According to HSE06, GaOF (P41212) has a net magnetic moment of 0.00 μB per atom.
According to r2SCAN, orthorhombic Zr2Co2Ga (Immm, orthorhombic) has a net magnetic moment of 0.31 μB per atom.
At the r2SCAN level, orthorhombic YMn2Al10 (Cmcm, orthorhombic) shows a net magnetic moment of 0.00 μB per atom.
At the r2SCAN level, orthorhombic CaFeIn4 (Pmma, orthorhombic) shows a net magnetic moment of 0.00 μB per atom.
According to r²SCAN+rVV10, Zr3VSe8 (C2/m) has a net magnetic moment of 0.00 μB per atom.
At the BLYP level, NaMnF3 (Pnma) (remark: in its own antiferromagnetic order) shows a net magnetic moment of 0.00 μB per atom.
At the r²SCAN+U level, monoclinic Ca2MnWO6 (P21/c, monoclinic) shows a net magnetic moment of 0.00 μB per atom.
At the r2SCAN level, hexagonal La5CoPb3 (P63/mcm, hexagonal) shows a net magnetic moment of 0.00 μB per atom.
According to r²SCAN+rVV10, TlBi3 (Im-3m) has a net magnetic moment of 0.00 μB per atom.
According to r2SCAN, orthorhombic Sc5Si2Sb2 (Cmce, orthorhombic) has a net magnetic moment of 0.00 μB per atom.
At the r²SCAN+rVV10 level, tetragonal AgCuZnAlS4 (I-4, tetragonal) (remark: the magnetic order is undecided) shows a net magnetic moment of 0.00 μB per atom.
According to revPBE+D3, NiSO4·H2O (C2/c) (remark: D3 may have made this false; in its own antiferromagnetic order) has a net magnetic moment of 0.00 μB per atom.
According to r2SCAN, orthorhombic V3W (Cmcm, orthorhombic) has a net magnetic moment of 0.00 μB per atom.
According to r2SCAN, La3Fe2Ru4 (P-1) has a net magnetic moment of 0.00 μB per atom.
According to r2SCAN, Ti3Cu4In (P4/mmm) has a net magnetic moment of 0.29 μB per atom.
According to r²SCAN+rVV10, orthorhombic TaC2O6 (Imma, orthorhombic) has a net magnetic moment of 0.00 μB per atom.
At the HSE06 level, CdGd3O (R-3m) (-1% uniaxial strain along [0001]) shows a net magnetic moment of 0.00 μB per atom.
At the r2SCAN level, cubic ScGa15N16 (I-43m, cubic) shows a net magnetic moment of 0.00 μB per atom.
At the r2SCAN level, rhombohedral Nb2CuAl3 (R-3m, rhombohedral) shows a net magnetic moment of 0.00 μB per atom.
At the PBEsol level, cubic Nb3CrRu4 (Im-3m, cubic) shows a net magnetic moment of 0.47 μB per atom.
According to r²SCAN+rVV10, monoclinic TlTi2Te4 (C2/m, monoclinic) has a net magnetic moment of 0.00 μB per atom.
According to r2SCAN, Zr2SnC MAX phase has a net magnetic moment of 0.00 μB per atom.
According to r²SCAN+rVV10, trigonal TiReS3Se (P3m1, trigonal) has a net magnetic moment of 0.13 μB per atom.
At the r²SCAN+rVV10 level, orthorhombic Cs2NiAs2 (Cmcm, orthorhombic) shows a net magnetic moment of 0.00 μB per atom.
According to r2SCAN, Sc6Ni12Cu6Ga14Ge (Pm-3) has a net magnetic moment of 0.00 μB per atom.
According to r2SCAN, tetragonal CaLa2Te4 (I-42d, tetragonal) has a net magnetic moment of 0.00 μB per atom.
According to SCAN, Mn2C (Pnnm) (+1.6% uniaxial strain along [010], other dimensions held) has a net magnetic moment of 1.76 μB per atom.
According to r2SCAN, orthorhombic LiCa2Ge6 (Amm2, orthorhombic) has a net magnetic moment of 0.00 μB per atom.
According to r2SCAN, Hf2Mn2Al (P4/mbm) has a net magnetic moment of 1.05 μB per atom.
According to r²SCAN+U, monoclinic NiCr(PO4)2 (P21/m, monoclinic) has a net magnetic moment of 0.00 μB per atom.